{"compound": "BInPSb", "space_group": "P3m1", "method": "r2SCAN+D3(BJ)", "cell volume [Å³]": 85.72, "number of formula units Z": 1, "volume per atom [Å³]": 21.43}
{"compound": "O3ScY", "space_group": "P3m1", "method": "PBE", "unit-cell volume (5 atoms) [Å³]": 62.90, "volume per atom [Å³]": 12.58}
{"compound": "H6NiPb", "space_group": "R-3m", "method": "PET-OMat-S (machine-learned potential)", "unit cell volume (hexagonal axes) [Å³]": 225.6, "number of formula units Z": 3}
{"compound": "In5Sn3", "space_group": "P4/mmm", "method": "optB88-vdW", "unit cell volume [Å³]": 231.8, "number of formula units Z": 1}
{"compound": "CoPd", "space_group": "Pm-3m", "method": "MACE-MPA-0 (machine-learned potential)", "volume of the conventional unit cell [Å³]": 27.37, "number of atoms in the cell": 2}
{"compound": "CuCdAs", "space_group": "P63mc", "method": "LDA", "unit cell volume (Z = 2) [Å³]": 118.0}
{"compound": "Hg3K2S8Si2", "space_group": "C2", "method": "PET-OMat-S (machine-learned potential)", "cell volume (30 atoms) [Å³]": 812.7}
{"compound": "Ge2SiSn", "space_group": "Cm", "method": "PBEsol", "unit cell volume [Å³]": 593.0, "number of formula units Z": 6, "volume per atom [Å³]": 24.71}
{"compound": "Fe3Pt2", "space_group": "I4/mmm", "method": "PET-OMat-S (machine-learned potential)", "cell volume V (Z = 2) [Å³]": 136.6}
{"compound": "La4SnP", "space_group": "P4/mmm", "method": "PBEsol", "volume of the conventional unit cell (Z = 1) [Å³]": 189.0}
{"compound": "N7Zr8", "space_group": "C2/m", "method": "r²SCAN", "unit cell volume [Å³]": 386.7, "number of atoms in the cell": 30}
{"compound": "ScTaNO", "space_group": "P-6m2", "method": "MACE-MPA-0 (machine-learned potential)", "cell volume V (8 atoms) [Å³]": 86.43}
{"compound": "AsO3Pr", "space_group": "P2_1/c", "method": "r2SCAN+rVV10", "conventional cell volume [Å³]": 289.8, "number of formula units Z": 4}
{"compound": "CuKMgTe2", "space_group": "P2/c", "method": "PBEsol", "cell volume [Å³]": 304.0, "number of atoms in the cell": 10}
{"compound": "Co5H", "space_group": "I4/m", "method": "r²SCAN", "unit cell volume (12 atoms) [Å³]": 113.0}
{"compound": "Zn8GaAl6", "space_group": "P-3", "method": "r²SCAN", "volume of the unit cell [Å³]": 241.3, "number of formula units Z": 1}
{"compound": "CHfN2Ti2", "space_group": "Immm", "method": "PET-MAD-S 1.6 (machine-learned potential)", "unit cell volume (12 atoms) [Å³]": 126.3}
{"compound": "changchengite (BiIrS)", "method": "PBEsol", "cell volume V [Å³]": 230.7, "number of atoms in the cell": 12}
{"compound": "cubic perovskite PbSnO3", "space_group": "Pm-3m", "method": "rev-vdW-DF2", "volume of the unit cell (5 atoms) [Å³]": 71.15}
{"compound": "Co3Ge4Mo4Ni", "space_group": "Pm", "method": "r²SCAN", "cell volume [Å³]": 159.0, "number of formula units Z": 1, "volume per atom [Å³]": 13.25}
{"compound": "SrAgBi", "space_group": "P63mc", "method": "PBE", "cell volume (Z = 2) [Å³]": 182.9}
{"compound": "O4SiZn2", "space_group": "I-42m", "method": "r²SCAN", "unit cell volume [Å³]": 172.7, "number of formula units Z": 2}
{"compound": "Ga2NdSb", "space_group": "P4/mmm", "method": "r²SCAN", "cell volume V (4 atoms) [Å³]": 92.02}
{"compound": "GdNi", "space_group": "Cmcm", "method": "r2SCAN+D4", "cell volume V (Z = 4) [Å³]": 161.0}
{"compound": "As2Ge2Te", "space_group": "Cc", "method": "r2SCAN+rVV10", "cell volume (20 atoms) [Å³]": 515.0}
{"compound": "Ni3PtS6", "space_group": "R3", "method": "r2SCAN+rVV10", "cell volume V (hexagonal axes, 30 atoms) [Å³]": 459.9}
{"compound": "La3NiRh", "space_group": "C2/m", "method": "r²SCAN", "volume of the unit cell [Å³]": 571.4, "number of formula units Z": 4}
{"compound": "CMo", "space_group": "P6_3/mmc", "method": "PBE", "volume of the conventional unit cell (Z = 2) [Å³]": 41.93, "volume per atom [Å³]": 10.48}
{"compound": "AsBrPbSr", "space_group": "Pmm2", "method": "PBE+D3(BJ)", "unit-cell volume (Z = 1) [Å³]": 169.0}
{"compound": "AlGaSe4Zn", "space_group": "I-4", "method": "r²SCAN", "unit cell volume [Å³]": 339.0, "number of formula units Z": 2}
{"compound": "IrRh4V", "space_group": "Cmmm", "method": "vdW-DF-cx", "unit cell volume [Å³]": 162.9, "number of atoms in the cell": 12}
{"compound": "Pd3GaSn", "space_group": "P21/m", "method": "r²SCAN", "volume of the conventional unit cell [Å³]": 163.3, "number of atoms in the cell": 10}